HSE06 hybrid DFT predicts that the (110) half-Heusler TiIrSb surface (outermost layer TiIrSb, subsurface TiIrSb, from the bulk band edges) has a surface ionization energy of 4.73 eV. r2SCAN meta-GGA predicts that tetragonal BaCu₄Se₄ (I4/m) has an electrons per atom (filled shells, Ba 5p) of 6.0, a band centre from the Fermi level (filled shells, Ba 5p) of -13.13 eV, an electrons per atom (filled shells, Cu 3d) of 9.7, a band centre from the Fermi level (filled shells, Cu 3d) of -2.37 eV, an electrons per atom (filled shells, Se 4p) of 4.9 and a band centre from the Fermi level (filled shells, Se 4p) of -2.78 eV.